Calculated properties

hexagonal Sc₃Pd₂Al₄ in P6̄, on the lattice of Sc3Pd2In4 by HISS+SOC → calculated band-gap energy 0.00 eV
orthorhombic CeSi in Pnma by HSE06 → calculated band-gap energy 0.00 eV [measured: band gap = 0 eV (FeB type, a metal, no gap)]
CaTi11O20 in P-1 by HSE06 → calculated band-gap energy 1.19 eV
monoclinic Cs₂Ce₂O₅ in C2/m by HSE06 → calculated band-gap energy 3.82 eV
hexagonal Na₃BSe₃ in P6₃/m by HSE06 → calculated band-gap energy 3.29 eV
cubic Rb₂YNpO₆ in Fm3̄m by HSE06 → calculated band-gap energy 3.05 eV
rhombohedral Rb₃Y₃TiS₈ in R3̄m by HSE06 → calculated band-gap energy 2.26 eV
cubic PbTiO3 in Pm-3m by HSE06 → calculated band-gap energy 2.72 eV
triclinic C₆H₆In₂F₂O₄ in P1̄ by DD-RSH-CAM → calculated band-gap energy 5.89 eV
trigonal Ba₅Ta₄O₁₅ in P3̄m1, +3% biaxial strain in the (0001) plane, other dimensions held by HSE06 → calculated band-gap energy 4.43 eV [measured: unstrained Ba5Ta4O15 (layered perovskite type, P-3m1): band gap = 3.9 eV (powder)]
tetragonal BaCo₆As₂ in P4/mmm, +2.4% biaxial strain in the (001) plane, other dimensions held by PBEsol+DMFT → calculated band-gap energy 0.00 eV
monoclinic Sc₂AlIn₃Se₆ in Cm by HSE06 (remark: doubtful: the cells may differ in a second way, such as a distortion that only some of them made, so their differences needn't come from the stated change) → calculated band-gap energy 1.34 eV
monoclinic Ni₃Pd₂Se₈ in C2/m by HSE06 → calculated band-gap energy 0.00 eV
tetragonal Sr₄Cu₂N in I4/mmm by HSE06 → calculated band-gap energy 0.00 eV
cubic Be₄S₃O in P4̄3m by r2SCAN+D4 → calculated band-gap energy 2.96 eV
LuTiNO2 in I212121 by HSE06 → calculated band-gap energy 2.48 eV
X1-La₂SiO₅ by HSE06 → calculated band-gap energy 6.28 eV [measured: optical gap = 4.94 eV (undoped, indirect Tauc plot, diffuse reflectance)]
cubic PrCd₃ in Fm3̄m by r2SCAN (remark: 4f levels left out) → calculated band-gap energy 0.00 eV
monoclinic ZrPt₂Se₆ in C2/m by HSE06+D3 → calculated band-gap energy 1.08 eV
(0001) hexagonal Pt₂Te surface in P6₃/mmc, 8.7 Å film by HSE06 → calculated band-gap energy 0.00 eV
trigonal MoRuIrO₆ in P3m1, -3.6% biaxial strain in the (0001) plane, other dimensions held by HSE06 → calculated band-gap energy 0.00 eV
rhombohedral Y₃Ni₈Cu in R3m by r2SCAN → calculated band-gap energy 0.00 eV
monoclinic In₇CrAs₈S₃₂ in C2 by r2SCAN+rVV10 → calculated band-gap energy 1.16 eV
monoclinic SrPbO₂ in P2₁/c by r2SCAN → calculated band-gap energy 1.83 eV